With MACE-MPA-0 (machine-learned potential), we obtain for TaAl2 (space group P6422) a volume of the unit cell of 149.2 Å³, a number of formula units Z of 3 and a volume per atom of 16.57 Å³. With r²SCAN, we obtain for LiNbO3-type LiReO3 a volume of the unit cell (hexagonal axes) of 300.3 Å³ and a number of atoms in the cell of 30. With HSE, we obtain for PbTi2O6 (space group C2/m) a volume of the unit cell of 214.2 Å³, a number of atoms in the cell of 18 and a volume per atom of 11.90 Å³. With GGA-PBEsol, we obtain for ZrFe5O3 (space group P31m) a volume of the unit cell of 98.42 Å³ and a number of atoms in the cell of 9. With GGA-PBEsol, we obtain for ThAs (space group Pm-3m) a volume of the unit cell of 46.77 Å³ and a number of formula units Z of 1. Calculations on WMo3Se4S2Te2 (space group Pm) with SevenNet-l3i5+D3(BJ) (machine-learned potential) yield a volume of the unit cell (12 atoms) of 244.9 Å³ and a volume per atom of 20.41 Å³. Calculations on EuGa2Se4 (space group Fddd) with LDA yield a volume of the unit cell (Z = 32) of 5428 Å³. Calculations on Ti2SnO6 (space group P-31m) with B3LYP yield a volume of the unit cell (9 atoms) of 98.46 Å³ and a volume per atom of 10.94 Å³. With SCAN+rVV10, we obtain for RbMgP (space group P4/nmm) a volume of the unit cell of 157.3 Å³ and a number of atoms in the cell of 6. Calculations on PtSSe (space group P-3m1) with r2SCAN+D3(BJ) yield a volume of the unit cell (6 atoms) of 119.3 Å³. With GGA-PBEsol, we obtain for Pb2InPaS6 (space group P2_1/c) a volume of the unit cell (Z = 2) of 482.2 Å³. With r²SCAN, we obtain for Ru2PtPd2Ni3 (space group Pmm2) a volume of the unit cell of 104.3 Å³ and a number of formula units Z of 1. Calculations on ordered In0.5Al0.5P0.75As0.25 (space group P-4m2) with GFN1-xTB (tight binding) yield a volume of the unit cell of 192.0 Å³ and a number of atoms in the cell of 8. With vdW-DF-cx, we obtain for RbTl2NbSe4 (space group I-42m) a volume of the unit cell of 509.1 Å³ and a number of formula units Z of 2. Calculations on NaSrZnSiC6 (space group P-3m1) with r²SCAN yield a volume of the unit cell (20 atoms) of 280.4 Å³. With r2SCAN+U, we obtain for Fe3O2(O2)3 (space group R-3m) a volume of the unit cell (hexagonal axes, 33 atoms) of 357.4 Å³ and a volume per atom of 10.83 Å³.